DFT results

DFT-r2SCAN run on Ti₄CrIr₃ (P4/mmm) finished: reflectivity for light of wavelength 450 nm = 52 %, reflectivity for light of wavelength 550 nm = 52 %, reflectivity for light of wavelength 633 nm = 53 %, reflectivity for light of wavelength 650 nm = 53 %
DFT-r2SCAN run on La₂RhIrAs₂O₂ (P-4m2) finished: EFG tensor eigenvalue V_zz for La = 4.26 ×10²¹ V/m², η_Q(La) = 0.06, magnitude of e²qQ/h at the La site = 21.2 MHz, highest pure quadrupole resonance frequency of lanthanum = 4.54 MHz, η_Q(Rh) = 0.00